Calculated properties

[DFT (PBEsol)] NiRh7Pd2 in C2: net magnetic moment = 0.5 μB/formula unit